1. Mo3B4 [Immm]: r²SCAN unit cell volume 134.5 Å³, number of formula units Z 2
2. Na3La5Cl18 [P-6]: r2SCAN+rVV10 unit cell volume 640.6 Å³, number of atoms in the cell 26
3. Ta2NbN3 [R32]: r²SCAN unit cell volume (hexagonal axes) 194.4 Å³, number of formula units Z 3
4. TaRhCoPt [Pmmm]: PBEsol unit cell volume 55.17 Å³, number of formula units Z 1
5. Ga5As3Sb2 [Imm2]: SevenNet-0 (machine-learned potential) unit cell volume (20 atoms) 520.9 Å³
6. ZrTiTaGe2 [Cmmm]: PBEsol unit cell volume (Z = 4) 337.1 Å³, volume per atom 16.86 Å³
7. In2NP [P3m1]: PBE unit cell volume 83.62 Å³, number of formula units Z 1
8. Pd6MnNiS8 [P2/m]: PBEsol unit cell volume (16 atoms) 265.6 Å³
9. Nb3ReCo2 [P4/mmm]: r²SCAN unit cell volume (6 atoms) 91.50 Å³, volume per atom 15.25 Å³
10. KBiS2 [R-3m]: LDA unit cell volume (hexagonal axes, Z = 3) 312.4 Å³
11. ZrAgIn [F-43m]: HSE06 unit cell volume (12 atoms) 270.5 Å³, volume per atom 22.54 Å³
12. Sc5Co4Cu [P4/mmm]: PBEsol unit cell volume 149.1 Å³, number of atoms in the cell 10
13. Al2F7 [R3m]: r²SCAN unit cell volume (hexagonal axes) 676.6 Å³, number of atoms in the cell 54
14. Na2Te2AsPO10 [P1]: PBEsol unit cell volume (16 atoms) 222.8 Å³, volume per atom 13.93 Å³
15. LiFeGe2O6 [C2/c]: r2SCAN+U unit cell volume 456.0 Å³, number of formula units Z 4
16. wurtzite AlN [P63mc]: PBEsol+D3 unit cell volume 41.64 Å³, number of atoms in the cell 4, volume per atom 10.41 Å³
17. Cs2LiTlBi2 [Ibam]: r2SCAN+rVV10 unit cell volume 932.9 Å³, number of atoms in the cell 24
18. MgHgTe2 [P3m1]: WC unit cell volume 139.4 Å³, number of atoms in the cell 4
19. NaAuSn [Imm2]: r²SCAN unit cell volume 284.2 Å³, number of atoms in the cell 12
20. YAuSn [R3m]: r2SCAN+rVV10 unit cell volume (hexagonal axes, 45 atoms) 1092 Å³
21. Hf2Co4Ga3 [C2/m]: r²SCAN unit cell volume 250.9 Å³, number of atoms in the cell 18
22. Cs4SrS3 [Cmc2_1]: r²SCAN unit cell volume (32 atoms) 1266 Å³
23. HgSnF6 [R-3]: rev-vdW-DF2 unit cell volume (hexagonal axes) 366.0 Å³, number of atoms in the cell 24
24. Hf2ZrSe6 [C2/m]: PBE+D3(BJ) unit cell volume (Z = 2) 436.7 Å³